First-principles data

Calculations on hexagonal IrZn2Ga [P63/mmc, no. 194] with r2SCAN meta-GGA yield a plasma frequency ω_p of 5.77 eV, a √⟨v_F²⟩ of 6.39 ×10⁵ m/s, a ρ_0 × λ of 10.7 ×10⁻¹⁶ Ω m², a smallest intraband plasma frequency of 4.78 eV, a maximum plasma frequency of 6.20 eV and a resistivity scaling figure of merit ρλ for the best axis of 9.75 ×10⁻¹⁶ Ω m².
With r2SCAN meta-GGA, we obtain for orthorhombic Sc3InO [Imma, no. 74] a mean Sc Bader volume of 14.1 Å^3, a mean In Bader volume of 34.9 Å^3 and a mean O Bader volume of 12.3 Å^3.
With GW (G0W0 from r2SCAN), we obtain for cubic LiScAuTl [F-43m, no. 216] a computed lowest direct band-gap energy E_dir of 1.200 eV.
Calculations on trigonal LaPtSb [P3m1, no. 156] with HSE06 hybrid DFT yield a computed bandgap energy of 0.0 eV.
With r2SCAN+rVV10, we obtain for Sb2Te (0001)/La2Zr2O7 (110) a closest atomic contact across the interface of 3.17 Å and a potential step due to the interface dipole of 0.16 eV.
With r2SCAN meta-GGA, we obtain for tetragonal MgRhIn4 [I4/mcm, no. 140] a ΔH_f of -0.3 eV/atom.
Calculations on B1 HfN with DFT-LDA yield an a-axis lattice constant of 4.468 Å. As measured, it has a = 4.525 Å (rock-salt).
Calculations on orthorhombic Ba5SrTi4O14 [Amm2, no. 38] with rigid-ion Morse (force field) yield a cell volume per atom of 14 Å³/atom.